Calculated properties

Task: estimate the r2SCAN result for O₄ThTi [I4₁/a].
Answer: compression modulus 176 GPa

Q: What does r²SCAN+rVV10 give for KLiSrBr4 [P21/m]?
A: The electron effective mass m_n* (density of states) is 0.37 m₀, the effective density of states in the conduction band at room temperature is 5.6e+18 cm^-3, the energy separation between the two lowest conduction bands is 0.90 eV, the hole effective mass is 1.2 m₀, the m_dh* is 2.5 m₀ and the valence-band effective DOS at room temperature is 1e+20 cm^-3.

Q: What does r2SCAN give for La4Y3In4 [Immm]?
A: The L* (CIELAB colour) is 80, the colour parameter a* is 0.00, the yellowness (b*) is 2 and the chroma (C*_ab) is 2.

Q: What does r²SCAN+rVV10 give for C16H16Br2O4S2 [C2/c]?
A: The average volume per atom is 10 Å^3/atom.